Calculated properties

## ZrNb2As (space group Cmcm)
r2SCAN results
field gradient Vzz (Zr): 4.26 ×10²¹ V/m²
field gradient's asymmetry (Zr): 0.90
quadrupole coupling size (Zr): 18.1 MHz
highest NQR line (Zr): 4.87 MHz
field gradient Vzz (Nb): -5.35 ×10²¹ V/m²
field gradient's asymmetry (Nb): 0.49

## CaMg2Au2Zn2 (space group R-3m)
r2SCAN results
field gradient Vzz (Ca): -0.71 ×10²¹ V/m²
field gradient's asymmetry (Ca): 0.00
quadrupole coupling size (Ca): 0.704 MHz
highest NQR line (Ca): 0.151 MHz
field gradient Vzz (Mg): 0.07 ×10²¹ V/m²
field gradient's asymmetry (Mg): 0.00

## Cs2KCrBr6 (space group Fm-3m)
r2SCAN+U+rVV10 results
field gradient Vzz (Cs): 0.00 ×10²¹ V/m²
field gradient Vzz (K): 0.00 ×10²¹ V/m²
field gradient Vzz (Cr): 0.00 ×10²¹ V/m²
field gradient Vzz (Br): 24.7 ×10²¹ V/m²
field gradient's asymmetry (Br): 0.00
quadrupole coupling size (Br): 185 MHz

## BaHfS3 (barium hafnium sulfide) (space group P4/mbm)
r2SCAN results
field gradient Vzz (Ba): 8.51 ×10²¹ V/m²
field gradient's asymmetry (Ba): 0.45
quadrupole coupling size (Ba): 48.6 MHz
highest NQR line (Ba): 25.1 MHz
field gradient Vzz (Hf): 6.00 ×10²¹ V/m²
field gradient's asymmetry (Hf): 0.00

## Ag2GaS3 (space group Imm2)
r2SCAN results
field gradient Vzz (Ag): 3.67 ×10²¹ V/m²
field gradient's asymmetry (Ag): 0.49
field gradient Vzz (Ga): -2.56 ×10²¹ V/m²
field gradient's asymmetry (Ga): 0.54
quadrupole coupling size (Ga): 10.6 MHz
highest NQR line (Ga): 5.55 MHz

## Hf2Ru3Ga (space group P4/mmm)
r2SCAN results
field gradient Vzz (Hf): 2.69 ×10²¹ V/m²
field gradient's asymmetry (Hf): 0.00
quadrupole coupling size (Hf): 219 MHz
highest NQR line (Hf): 47.0 MHz
field gradient Vzz (Ga): -3.47 ×10²¹ V/m²
field gradient's asymmetry (Ga): 0.00

## La2CoPN (space group P2_1/m)
r2SCAN results
field gradient Vzz (Co): 3.71 ×10²¹ V/m²
field gradient's asymmetry (Co): 0.39
quadrupole coupling size (Co): 37.7 MHz
highest NQR line (Co): 7.95 MHz
field gradient Vzz (P): 1.05 ×10²¹ V/m²
field gradient's asymmetry (P): 0.68

## wurtzite indium antimonide
r2SCAN+rVV10 results
field gradient Vzz (In): 0.46 ×10²¹ V/m²
field gradient's asymmetry (In): 0.00
quadrupole coupling size (In): 8.61 MHz
highest NQR line (In): 1.43 MHz
field gradient Vzz (Sb): 1.43 ×10²¹ V/m²
field gradient's asymmetry (Sb): 0.00

## MgCo2Ga2 (space group P4/m)
r2SCAN results
field gradient Vzz (Co): -2.04 ×10²¹ V/m²
field gradient's asymmetry (Co): 0.79
quadrupole coupling size (Co): 20.7 MHz
highest NQR line (Co): 4.15 MHz
field gradient Vzz (Ga): -3.42 ×10²¹ V/m²
field gradient's asymmetry (Ga): 0.41

## Pd8InGa2 (space group C2/m)
r2SCAN results
field gradient Vzz (In): -7.78 ×10²¹ V/m²
field gradient's asymmetry (In): 0.21
quadrupole coupling size (In): 145 MHz
highest NQR line (In): 24.1 MHz
field gradient Vzz (Ga): 3.89 ×10²¹ V/m²
field gradient's asymmetry (Ga): 0.73

## Sr4PbSe5 (space group I4/m)
r2SCAN+rVV10 results
field gradient Vzz (Sr): -0.27 ×10²¹ V/m²
field gradient's asymmetry (Sr): 0.73
quadrupole coupling size (Sr): 1.96 MHz
highest NQR line (Sr): 0.311 MHz
field gradient Vzz (Pb): -2.75 ×10²¹ V/m²
field gradient's asymmetry (Pb): 0.00

## LaPdCu2Ga2 (space group Cmmm)
r2SCAN results
field gradient Vzz (La): 5.45 ×10²¹ V/m²
field gradient's asymmetry (La): 0.67
quadrupole coupling size (La): 27.2 MHz
highest NQR line (La): 5.54 MHz
field gradient Vzz (Pd): 6.24 ×10²¹ V/m²
field gradient's asymmetry (Pd): 0.79